- monoclinic GaAl2BP4 in No. 6: HSE06 hybrid DFT unit cell volume (8 atoms) 144.0 Å³
- SiGe5N8 in Cc: HSE12 unit cell volume 667.1 Å³, number of formula units Z 4, volume per atom 11.91 Å³
- rhombohedral Sc3Y2Al2N7 in No. 160: DFT (PBEsol) unit cell volume (hexagonal axes) 471.3 Å³, number of formula units Z 3
- NiAs-type VP in P63/mmc: DFT-LDA unit cell volume 50.88 Å³, number of formula units Z 2
- tetragonal Sr2CuAu3As4 in No. 115: r2SCAN meta-GGA unit cell volume 213.9 Å³, number of atoms in the cell 10
- orthorhombic IrAl2 in No. 63: r2SCAN meta-GGA unit cell volume (36 atoms) 543.6 Å³
- orthorhombic In5P3S3 in No. 25: DFT (PBEsol) unit cell volume 288.6 Å³, number of atoms in the cell 11, volume per atom 26.23 Å³
- orthorhombic gallium monobromide (GaBr) in No. 63: HSE06+D3(BJ) unit cell volume (Z = 4) 228.0 Å³
- tetragonal ScZrAl in No. 107: AM05 unit cell volume (Z = 2) 122.2 Å³
- cubic rhenium(VI) oxide: r2SCAN meta-GGA unit cell volume 53.39 Å³, number of formula units Z 1
- Ta4W4CuRu in Cmmm: SOGGA11 unit cell volume (Z = 2) 332.1 Å³
- hexagonal Ti4GeC2P in No. 187: r²SCAN-L unit cell volume 104.2 Å³, number of formula units Z 1